Computed values

| compound | symmetry | method | remark | result |
|---|---|---|---|---|
| MgTi3Mo2Cu2 | P4/mmm, tetragonal | DFT (r2SCAN) | - | total magnetic moment 0.00 μB per formula unit |
| Cs5P2I | I4/mcm, tetragonal | r2SCAN+rVV10 | - | total magnetic moment 0.00 μB/formula unit |
| Hf2NiGa3 | Cm, monoclinic | DFT (r2SCAN) | - | magnetic moment per formula unit 0.00 μB |
| Mn2Ir4GaAl | P4/mmm, tetragonal | DFT (LDA) | another spin order may be lower | magnetic moment 8.02 μB per formula unit |
| Heusler Ni2MnIn | - | DFT-PBEsol | - | net magnetic moment 4.25 μB/formula unit |
| ZrTiTe4 | P2/m, monoclinic | r2SCAN+D4 | - | magnetic moment 0.00 μB per formula unit |
| SrC3Cl | P2_1/m, monoclinic | DFT (r2SCAN) | - | total magnetic moment 0.00 μB/formula unit |
| C15 TiCo2 | Fd-3m, cubic | DFT (r2SCAN) | doubtful | magnetic moment 2.03 μB/formula unit |
| Fe3OsN4 | I-42m, tetragonal | DFT (r2SCAN) | - | magnetic moment 10.0 μB per formula unit |
| LaCd3Bi3 | Cm, monoclinic | DFT (r2SCAN) | - | magnetic moment per formula unit 0.00 μB |
| sursassite (Mn2Al3Si3O11(OH)3) | - | PBE0 | in its own antiferromagnetic order | M_tot per f.u. 0.00 Bohr magnetons |
| EuAuBi | P63/mmc | DFT-PBEsol | another spin order may be lower | total spin moment 6.96 μB/formula unit |
| LiCuMoO4 | I-4 | DFT-PBE | - | net magnetic moment 0.00 μB per formula unit |
| C8H10CuN4O6 | P-1, triclinic | r2SCAN+rVV10 | - | total magnetic moment per formula unit 1.00 μB |
| Cs2CaSnF6 | Fm-3m, cubic | HSE06+D3 | - | net magnetic moment 0.00 μB/formula unit |
| MgCo2O3 | Immm, orthorhombic | BEEF-vdW | not the ground state | total spin moment 5.94 μB per formula unit |
| Ni5N | Cmmm, orthorhombic | DFT (r2SCAN) | the magnetic order is undecided | net moment per formula unit 0.00 μB |
| Au2CoSn | Fm-3m, cubic | DFT-PBEsol | not the ground state | total spin moment 1.41 μB per formula unit |
| Zn4GaAl5S12 | P1, triclinic | hybrid DFT (HSE06) | - | net moment 0.00 μB/formula unit |
| Cs2PdBi2 | Cmcm | hybrid DFT (HSE06) | - | magnetic moment per formula unit 0.00 μB |
| rock-salt YN | - | DFT (r2SCAN) | - | net moment per formula unit 0.00 μB |
| NaReN2 | R3m, rhombohedral | DFT (r2SCAN) | - | net moment per formula unit 0.00 μB |
| RbNiAlF6 | Imma, orthorhombic | DFT (r2SCAN) | - | magnetic moment 0.00 μB/formula unit |
| W2B | I4/mcm, tetragonal | r2SCAN+rVV10 | - | M_tot per f.u. 0.00 Bohr magnetons |